Computed values

Q: What does r²SCAN give for c-Zr3N4 (I-43d) (-0.5% biaxial strain in the (110) plane)?
A: The theoretical Eg (direct) is 0.981 eV.
Experimentally, unstrained Zr3N4 (cubic (c-Zr3N4), I-43d) has a band gap of 1.6 eV.

Task: estimate the HSE06 result for CaSe2 (I4/mcm).
Answer: theoretical Eg (direct) 2.568 eV

Q: What does HSE06 give for Mg3S2Se (R3m)?
A: The theoretical Eg (direct) is 3.830 eV and the direction-averaged hole mass mh (harmonic mean) is 0.683 m_e.

Task: estimate the HSE06 result for MgTiN2 (I-42d).
Answer: theoretical Eg (direct) 3.869 eV and direction-averaged hole mass mh (harmonic mean) 1.933 m_e

Task: estimate the LDA result for InAsS4 (I-4).
Answer: theoretical Eg (direct) 1.894 eV

Task: estimate the evGW@r2SCAN result for Na4BaP2 (R-3m).
Answer: theoretical Eg (direct) 1.811 eV

Task: estimate the r²SCAN result for BaGeTe2 (R-3m).
Answer: theoretical Eg (direct) 1.887 eV

Q: What does HSE06 give for Sc2GaN3 (Pmmn)?
A: The theoretical Eg (direct) is 1.888 eV.

Q: What does evGW0@PBEsol give for Cs2KYBr6 (Fm-3m)?
A: The theoretical Eg (direct) is 6.807 eV.

Task: estimate the HSE06 result for InGa2As3 (I-4m2).
Answer: theoretical Eg (direct) 0.822 eV

Task: estimate the GW (G0W0 from r2SCAN) result for Hf4ZrSe10 (C2/m).
Answer: theoretical Eg (direct) 1.628 eV

Q: What does HSE06 give for Zn2TiSnO6 (R3) (lattice fixed to that of Zn2TiGeO6)?
A: The theoretical Eg (direct) is 5.034 eV.

Q: What does revPBE0 give for RbSc5Te4Se4 (Cm)?
A: The theoretical Eg (direct) is 2.192 eV.

Task: estimate the HSE06 result for the (11-20) surface plane of TaAlN2 (P3m1) (thickness t = 4.7 Å) (remark: doubtful).
Answer: theoretical Eg (direct) 0.783 eV

Q: What does GW (G0W0 from HSE06) give for RbNaCaH4 (I4mm)?
A: The theoretical Eg (direct) is 6.082 eV.

Q: What does GW (G0W0 from PBEsol) give for C8H6Te2 (P21/c)?
A: The theoretical Eg (direct) is 3.413 eV.